Calculated properties

With r²SCAN, we obtain for the CaCdSn(11-21) surface [P-62m] (top layer a half layer of CdSn, then 2 Sn and, on the other side, top layer a half layer of CdSn, then Ca) an average surface energy of 0.81 J/m^2 and an average isotropic surface stress (positive = tensile) of 0.8 N/m.

Calculations on CrRu3 [Pm-3m] (with the lattice vectors of CrCo3) with r²SCAN yield a net spin moment of 0.0 μB/atom.

Calculations on PSc3 [Pnma] with r²SCAN yield a ρ × λ (worst axis) of 79.4 ×10⁻¹⁶ Ω m².

Calculations on Al3Cu4 [R-3] with r²SCAN yield an average Bader volume of Cu of 16.5 Å³ and an average Bader volume of Al of 7.5 Å³.

Calculations on Zn substituting for Mg in MgGd3O [R-3m] (1 in 6) with PBEsol yield a length of lattice vector a of 6.778 angstrom, a cell length c of 8.327 angstrom, an average of the 12 shortest interatomic distances from the doping site of 3.367 angstrom and a change in cell volume per atom of -1.122 %.

Calculations on Pm-3m MgAu(110) on Amm2 KNbO3(010) with r2SCAN+rVV10 yield a minimum atom–atom distance between film and substrate of 1.94 angstrom and an interface dipole barrier of 0.10 eV.

With r2SCAN+rVV10, we obtain for AsTe3Y4 [Cmmm] a plasma frequency of 3.29 eV, a r.m.s. Fermi speed of 5.29 ×10⁵ m/s, a ρλ of 25.6 ×10⁻¹⁶ Ω m², a minimum plasma frequency of 2.95 eV, a maximum plasma energy ħω_p of 3.48 eV and a ρ × λ (best axis) of 23.1 ×10⁻¹⁶ Ω m².

With r2SCAN+rVV10, we obtain for Ba6OS2Se3 [C2/m] (remark: has imaginary modes; without LO-TO splitting) a highest-frequency Γ mode without LO–TO splitting of 219 cm^-1.

Calculations on Pr2Mn2O3Se2 [I4/mmm] with r²SCAN yield a hole effective mass in the ab plane of 1.1 m_e and a hole eff. mass (c direction) of 24 m_e.

With r²SCAN, we obtain for IrLaO6Sr [P-31c] a net spin moment of 0.2 μB/atom.

Calculations on Au3InSn [Pmmn] with r²SCAN yield a tin 5s occupation number per atom of 1.7, an occupied Sn 5s band center relative to the Fermi level of -7.06 eV, a tin 5p occupation number per atom of 2.6 and an occupied Sn 5p band center relative to the Fermi level of -3.59 eV.

With r²SCAN, we obtain for L21 Co2FeGe (-0.8% uniaxial strain parallel to [111]) a minimum optical phonon frequency ω_min at the Γ point (imaginary modes negative) of 214.8 cm^-1.